Computed values

Within DFT-r2SCAN, the Y-Co compound YCo5 (space group #74) is found to have a cell volume of 331.0 Å³ and a number of atoms in the cell of 24. titanium niobium oxide (TiNbO4) (space group #109) was studied in r2SCAN+U, where its conventional cell volume (Z = 4) equals 273.6 Å³. alpha-KAlH4 was studied in DFT-r2SCAN, where its unit cell volume equals 364.1 Å³, its number of formula units Z equals 4 and its volume per atom equals 15.17 Å³. Within DFT-r2SCAN, TlSr2PoO6 (space group P21/c) is found to have a unit cell volume (Z = 2) of 303.2 Å³ and a volume per atom of 15.16 Å³. the Ba-Mg compound Ba8Mg (space group #139) was studied in DFT-r2SCAN, where its conventional cell volume equals 1097 Å³ and its number of formula units Z equals 2. Cd3S2Se (space group P3m1) was studied in PET-OMat-S (machine-learned potential), where its cell volume (6 atoms) equals 164.2 Å³. Within DFT-r2SCAN, Sc2NpSe6 (space group Cmcm) is found to have a unit cell volume of 820.8 Å³, a number of formula units Z of 4 and a volume per atom of 22.80 Å³. PbLaFeSnO6 (space group Pc) was studied in PET-OMat-S (machine-learned potential) (remark: not the ground state), where its unit cell volume equals 266.6 Å³ and its number of formula units Z equals 2. L12 AlCu3 (space group #221) was studied in PET-OMAD-S (machine-learned potential), where its unit cell volume equals 47.82 Å³, its number of atoms in the cell equals 4 and its volume per atom equals 11.96 Å³. indium aluminum antimonide (In2Al3Sb5) (space group #160) was studied in DFT-PBEsol, where its conventional cell volume (hexagonal axes) equals 937.4 Å³, its number of atoms in the cell equals 30 and its volume per atom equals 31.25 Å³. Within DFT-r2SCAN, BaSrSc8Os6Sb2 (space group #99) is found to have a unit cell volume of 389.9 Å³ and a number of formula units Z of 1. titanium aluminum nitride (Ti3AlN) (space group #221) was studied in DFT-r2SCAN, where its cell volume equals 69.76 Å³ and its number of atoms in the cell equals 5. BaSb2O6 (space group #162) was studied in DFT-r2SCAN, where its cell volume V equals 142.5 Å³, its number of formula units Z equals 1 and its volume per atom equals 15.83 Å³. Within DFT (LDA), indium aluminum antimonide (In2AlSb3) (space group #156) is found to have a unit-cell volume (6 atoms) of 191.9 Å³ and a volume per atom of 31.99 Å³. Within DFT-r2SCAN, BaBiBS4 (space group #12) is found to have a volume of the unit cell (Z = 4) of 715.9 Å³ and a volume per atom of 25.57 Å³. Cs2PdF3Br (space group #38) was studied in DFT-HSE06, where its volume of the unit cell equals 383.2 Å³ and its number of atoms in the cell equals 14. Within DFT-PBEsol, the Sc-Nb-Ru-In compound ScNbRuIn (space group #99) is found to have a conventional cell volume of 72.42 Å³ and a number of atoms in the cell of 4. Within DFT-r2SCAN, molybdenum nitride (Mo2N) (space group #136) is found to have a cell volume (6 atoms) of 74.17 Å³. Within DFT-HSE06, Sc2AlO (space group P63/mmc) is found to have a conventional cell volume of 124.6 Å³, a number of formula units Z of 2 and a volume per atom of 15.58 Å³. Cd2SSe (space group P3m1) was studied in PET-OMat-S (machine-learned potential), where its unit cell volume equals 112.0 Å³ and its number of atoms in the cell equals 4. Within DFT-PBE, Zr3GeB4 (space group #187) is found to have a cell volume V (Z = 1) of 101.0 Å³ and a volume per atom of 12.62 Å³. chalcopyrite ZnGeAs2 (space group I-42d) was studied in DFT-r2SCAN, where its unit cell volume (Z = 4) equals 359.3 Å³. SiSe2 (space group Ibam) was studied in PBE+D3(BJ), where its volume of the conventional unit cell (Z = 4) equals 322.0 Å³ and its volume per atom equals 26.83 Å³. Within MEAM (force field), α-Ti (space group P63/mmc) is found to have a unit cell volume (2 atoms) of 35.22 Å³.